First-principles data

Compound & Space group & Functional & Result \\
\hline
CeFe5Rh10 & I4/mmm & r2SCAN & cell volume V (32 atoms) 451.8 Å³; volume per atom 14.12 Å³ \\
Bi$_8$Ga$_{15}$IrP$_8$ & C2 & r²SCAN+rVV10 & cell volume V 1588 Å³; number of atoms in the cell 64; volume per atom 24.81 Å³ \\
CuKLiO$_4$P & P3$_2$ & HSE06 & cell volume V 319.0 Å³; number of atoms in the cell 24 \\
Al$_2$GeMgN$_4$ & Pmn2$_1$ & HSE06 & cell volume V (Z = 2) 176.2 Å³ \\
Al$_2$Mg$_3$S$_6$ & R3 & PBEsol & cell volume V (hexagonal axes, Z = 3) 749.6 Å³ \\
LaO$_6$Sn$_2$Ta & Pmm2 & SevenNet-0 (machine-learned potential) & cell volume V (10 atoms) 175.6 Å³ \\
Al$_4$Cu$_3$PdZr$_4$ & P2/m & HSE06 & cell volume V (12 atoms) 199.1 Å³; volume per atom 16.59 Å³ \\
CsSnFBr2 & P21/m & r2SCAN & cell volume V (Z = 2) 319.3 Å³ \\
Sc8In2AlGa & Imm2 & HSE06 & cell volume V 529.4 Å³; number of formula units Z 2 \\
Hf$_2$N$_5$Zr$_3$ & Immm & revPBE & cell volume V 243.3 Å³; number of formula units Z 2; volume per atom 12.17 Å³ \\
W2MoPd & P4/mmm & r2SCAN & cell volume V (Z = 1) 62.31 Å³ \\
BeO$_{88}$Sr$_7$Ta$_{32}$ & P3 & r2SCAN & cell volume V 1670 Å³; number of formula units Z 1 \\
Hf3Pd2Ga4 & C2/m & r2SCAN & cell volume V 305.6 Å³; number of formula units Z 2 \\
NbO$_3$Sr & Fd$\bar{3}$m & r2SCAN & cell volume V (Z = 16) 1186 Å³; volume per atom 14.82 Å³ \\
I$_2$NaTl & P4/mmm & LDA & cell volume V (Z = 1) 128.6 Å³ \\
Cl$_2$CrO$_2$Ti & Pmm2 & rVV10 & cell volume V 99.48 Å³; number of formula units Z 1 \\